{"compound": "Sr₂MgSO₆", "space_group": "No. 1", "method": "the learned potential PET-MAD, at its own relaxed structure and not DFT's", "V0 (MLIP-relaxed structure) [A^3/atom]": 15.19, "MLFF-predicted E_form after MLFF relaxation [eV/atom]": -2.518, "MLIP energy above competing phases (MLIP-relaxed structures) [meV per atom]": 137}